First-principles data

Compound & Symmetry & System & Functional & Remark & Result \\
\hline
In4AlP4Sb & Imm2 & +3% biaxial strain in the (001) plane, other dimensions held & hybrid DFT (HSE06) & - & computed energy gap 0.73 eV \\
RhEuGeH & P4/nmm & - & hybrid DFT (HSE06) & - & computed energy gap 0.00 eV \\
RbPSeS2 & Immm & 300 K & r2SCAN+rVV10 & - & median speed of the phonons responsible for heat conduction along the easiest heat-flow direction 1.9 km s⁻¹; median τ of heat-carrying phonons along the κ_max direction 2.6 ps \\
PdLi2H3 & Immm & - & DFT (r2SCAN) & - & volume 9.1 Å³/atom \\
BaCaTe2 & R-3m & at 300 K & r2SCAN+rVV10 & - & lattice contribution to the thermal conductivity 4.6 W/mK; lattice contribution to thermal conductivity in the isotopically pure limit 4.7 W/mK; κL at 100 nm grain size 3.3 W/mK; thermal diffusivity due to phonons 4.2 mm²/s; isochoric heat capacity per unit volume 1.09 MJ/(m³ K); Cv-weighted anharmonic phonon linewidth as % of frequency 1.4 \\
UMgSr2O6 & P2_1/c & point defect N(O), atomic position 4e: 0.18, 0.21, 0.46 & r2SCAN with HSE06 band edges & further charges may be stable & spectral width of the emission at T = 300 K (e⁻ capture, initial q = 0) 0.55 eV \\
PtN2O2 & R-3m & - & DFT (LDA) & doubtful: it relaxed to a cell whose proportions differ from the given one's by over 8% & wavenumber of the lowest-lying optical phonon at the Brillouin zone centre (negative if imaginary) 64.10 cm-1; ε∞ (isotropic average) 5.246; long-wavelength refractive index n∞ averaged over polarisation directions 2.290; birefringence Δn (ne − no) -0.851 \\
CrAgSrSe3 & P2_1/m & - & DFT (r2SCAN) & - & Cr-site Vzz 0.71 ×10²¹ V/m²; Cr quadrupolar asymmetry parameter ηQ 0.97; magnitude of the Cr quadrupole coupling constant 2.57 MHz; maximum chromium nuclear quadrupole resonance (NQR) frequency 1.47 MHz \\
CdAl2B28 & P1 & - & DFT (r2SCAN) & - & electron effective mass mn* (density of states) 1.3 mₑ; effective density of states in the conduction band at 300 K 3.9e+19 cm^-3; gap to the next-higher conduction band 0.64 eV; hole mass 1.2 mₑ; effective hole mass for density of states calculations 2.2 mₑ; Nv at 300 K 8.2e+19 cm^-3 \\
amorphous Se0.68Sb0.27Ge0.05 & - & - & r2SCAN+rVV10 & a learned potential made the glass & harmonic specific heat at 100 K 0.207 J/(g K); harmonic specific heat at 150 K 0.239 J/(g K); harmonic specific heat at 200 K 0.254 J/(g K); harmonic specific heat at 250 K 0.261 J/(g K); harmonic specific heat at 300 K 0.266 J/(g K); harmonic specific heat at 400 K 0.270 J/(g K) \\
zinc-blende ZnSe & - & (Cl(Se) + Al(Zn)) complex & DFT (r2SCAN) & the host may rearrange around Al_Zn–Cl_Se(0) & (2+/0) transition level above the valence band 1.67 eV \\
HgRb2O2 & I4/mmm & - & DFT (r2SCAN) & - & computed slope of the minimum direct gap vs. ln(V/V0) -1.49 eV; bulk modulus under hydrostatic loading 27.4 GPa \\
1T-ZrTe2 & P-3m1 & point defect Mg(Zr), 1/9 substitution & hybrid DFT (HSE06) & doubtful: it includes the strain energy of another functional's geometry & substitution energy E_sub 2.27 eV \\
Ag2InCl5 & Cmcm & - & DFT (PBEsol) & - & formation energy from the elements -0.77 eV per atom \\
Y5O10Se2Br3 & C2/m & - & DFT (r2SCAN) & - & mean Bader effective charge QB of Y 2.25 e; mean Bader effective charge QB of Se 2.11 e; mean Bader effective charge QB of Br -0.74 e; mean Bader effective charge QB of O -1.32 e \\
TiZrS4 & C2/m & - & r2SCAN+rVV10 & - & mass-specific isochoric heat capacity at 298 K 0.502 J/(g K) \\
RuErSr2O6 & P2_1/c & 600 K & DFT (r2SCAN) & - & upper cut-off frequency enclosing 50% of the integrated spectral thermal conductivity κ(ω) for 100 nm grains 68 cm-1; upper cut-off frequency enclosing 90% of the integrated spectral thermal conductivity κ(ω) for 100 nm grains 211 cm-1 \\
TiFeF6 & P-1 & - & r2SCAN+U & - & Fe 3d orbital occupancy per atom 6.1; normalized first moment of the occupied Fe 3d projected density of states about the VBM -3.37 eV; Ti 3d orbital occupancy per atom 1.7; normalized first moment of the occupied Ti 3d projected density of states about the VBM -6.45 eV; F 2p orbital occupancy per atom 5.6; normalized first moment of the occupied F 2p projected density of states about the VBM -5.38 eV \\
Ca4P2Te & Pnma & - & DFT (r2SCAN) & - & ρ 2.96 g/cm3; cohesive energy of the solid 4.01 eV per atom \\
ZnBaTe2O7 & Ama2 & point defect V(Te), Wyckoff position 4b at (0.25, 0.43, 0.25), most favourable chemical potential limit for the defect & r2SCAN with HSE06 band edges & further charges may be stable & defect formation energy at mid-gap 4.47 eV \\
Ga2IrTi & Cmcm & - & DFT (r2SCAN) & - & compression modulus 159 GPa \\
Al4ZrC4 & P-3m1 & - & DFT (r2SCAN) & - & σ_abs/V for a small spherical nanoparticle in water at λ = 400–700 nm 10 μm²/μm³; σ_abs/V for a small spherical nanoparticle in water at λ = 700–1350 nm 4.2 μm²/μm³ \\
ZnNi3 & Cmmm & - & r2SCAN with spin–orbit coupling & - & magnetocrystalline anisotropy energy per unit volume 0.19 MJ/m³; E_MAE 0.018 meV per magnetic atom; magnetocrystalline anisotropy field μ₀H_A 1.3 T; κ (magnetic hardness) 1.28; upper limit of the energy product 30 kJ/m³; net spin magnetization 0.39 T \\
pyrochlore Ta2Ca2O7 & - & -3% uniaxial deformation along [111] & DFT (PBEsol) & - & wavenumber of the lowest-lying optical phonon at the Brillouin zone centre (negative if imaginary) 37.61 cm-1; ε∞ (isotropic average) 4.948; long-wavelength refractive index n∞ averaged over polarisation directions 2.224; birefringence Δn (ne − no) -0.022 \\
Ga8Mn4Sc & I4/mmm & - & DFT (r2SCAN) & - & average on-site plus induced spin moment μs per Mn 2.53 μB \\
TaW2Nb2 & I4/mmm & - & PBEsol+SOC & - & mean density of states in a window of roughly ±0.2 eV centred on EF 0.836 states/eV per atom \\
Pd9Sc2La & P4/mmm & - & DFT (r2SCAN) & - & ρ × λ (worst axis) 22.9 ×10⁻¹⁶ Ω m² \\
BAs (100) (F-43m)/Ag2BaGeS4 (001) (I-42m) & - & - & r2SCAN+rVV10 & - & shortest interatomic distance across the interface 2.00 Å \\
LaCd (100) (Pm-3m)/Cu2CdSnTe4 (001) (I-42m) & - & - & r2SCAN+rVV10 & - & shortest interatomic distance across the interface 2.84 Å; dipole potential step across the interface -2.04 eV \\
SnSrGeO5 & P-1 & gap: G0W0 & the Bethe-Salpeter equation (on r2SCAN's bands, from G0W0's gap) & - & computed first bright exciton energy (based on the G0W0 gap) 5.20 eV \\
thortveitite-type Zn2P2O7 & - & valence-band holes & r2SCAN with spin–orbit coupling & - & Seebeck coefficient α for a doping density of 1e+18/cm³ at 300 K 567 uV/K; Seebeck coefficient α for a doping density of 1e+19/cm³ at 300 K 369 uV/K; Seebeck coefficient α for a doping density of 1e+20/cm³ at 300 K 181 uV/K; Seebeck coefficient α for a doping density of 1e+21/cm³ at 300 K 50 uV/K \\
ZnHf2N & Cmcm & - & DFT (r2SCAN) & - & hyperbolic window width ΔE 0.00 eV; chroma C* 3; L* 78; CIELAB red–green component -1; b* 3; smallest eigenvalue of the plasma frequency tensor 2.76 eV \\